r²SCAN+rVV10 run on monoclinic HoBiBr6 [#5] (remark: 4f levels left out) finished: energy above hull = 0.0 meV/atom, density = 5.12 g/cm³, formation energy with spin-orbit coupling = -1.428 eV/atom
r2SCAN run on trigonal Cs2Zr(PO4)2 [#164] finished: energy above hull = 0.0 meV/atom, cohesive energy = 5.63 eV/atom, density = 3.73 g/cm³
r2SCAN run on orthorhombic NaPtAlO4 [#74] finished: energy above hull = 0.0 meV/atom, cohesive energy = 5.00 eV/atom, density = 6.60 g/cm³, formation energy with spin-orbit coupling = -1.908 eV/atom
r2SCAN run on BaSbO2Cl [Cmcm] finished: energy above hull = 0.0 meV/atom, cohesive energy = 4.64 eV/atom, density = 5.15 g/cm³, formation energy with spin-orbit coupling = -2.321 eV/atom
r²SCAN+rVV10 run on B3N3Cl6 [R3] finished: energy above hull = 309 meV/atom, cohesive energy = 4.15 eV/atom, density = 2.19 g/cm³
r2SCAN run on trigonal NaAgTcCl6 [#163] finished: energy above hull = 14 meV/atom, cohesive energy = 3.18 eV/atom, density = 3.41 g/cm³
r2SCAN run on triclinic Ag9GaS6 [#1] finished: energy above hull = 0.0 meV/atom, cohesive energy = 3.15 eV/atom, density = 6.49 g/cm³
r²SCAN+rVV10 run on monoclinic Tl2Y2UTe6 [#12] finished: energy above hull = 40 meV/atom, cohesive energy = 4.28 eV/atom, density = 6.53 g/cm³, formation energy with spin-orbit coupling = -1.121 eV/atom